Calculated properties

Zr₂N₂O (space group I4/mmm, #139) by LDA → cell volume 173.0 Å³, number of formula units Z 2, volume per atom 17.30 Å³
Sn₄SSeTe₂ (space group C2/m, #12) by PBEsol → cell volume 445.6 Å³, number of formula units Z 2
Rb₂Sn₄Cl₅Br₅ (space group Cm, #8) by PBEsol → cell volume (32 atoms) 934.6 Å³, volume per atom 29.21 Å³
barium nickel nitride (BaNiN) (space group Pnma, #62) by r2SCAN → cell volume 714.6 Å³, number of atoms in the cell 36, volume per atom 19.85 Å³
calcium lutetium nickel germanide (Ca₃Lu₃Ni₁₆Ge₇) (space group R3m, #160) by r2SCAN → cell volume (hexagonal axes) 1236 Å³, number of formula units Z 3, volume per atom 14.21 Å³
barium indium aluminum telluride (BaInAlTe₄) (space group P4/nbm, #125) by rev-vdW-DF2 → cell volume (Z = 2) 517.8 Å³, volume per atom 36.99 Å³
scandium yttrium aluminum oxide (ScYAl₂O₆) (space group I4̄2m, #121) by SevenNet-l3i5 (machine-learned potential) → cell volume 199.2 Å³, number of formula units Z 2, volume per atom 9.960 Å³
TiAuAl intermetallic (space group I4mm, #107) by WC → cell volume (6 atoms) 96.70 Å³
MoFe2Ni (space group I-4m2) by r2SCAN → cell volume (8 atoms) 97.44 Å³, volume per atom 12.18 Å³
potassium protactinium oxide (K₅PaO₅) (space group C2/m, #12) by r2SCAN → cell volume 426.4 Å³, number of atoms in the cell 22
sodium zinc arsenide (NaZnAs) (space group F4̄3m, #216) by r2SCAN+rVV10 → cell volume 241.3 Å³, number of formula units Z 4, volume per atom 20.11 Å³
AlB4N3P2 (space group R3m) by r2SCAN → cell volume (hexagonal axes, 30 atoms) 274.0 Å³
Pb2YSbO6 (space group R3) by HSEsol → cell volume (hexagonal axes, 30 atoms) 425.7 Å³
YTlGeBr₆ (space group P312, #149) by SOGGA11-X → cell volume 329.6 Å³, number of formula units Z 1, volume per atom 36.63 Å³
tungsten monophosphide (space group P6̄m2, #187) by PW91 → cell volume (Z = 1) 29.45 Å³, volume per atom 14.73 Å³
CaPd2Al3 (space group P6/mmm) by r2SCAN → cell volume 321.7 Å³, number of atoms in the cell 18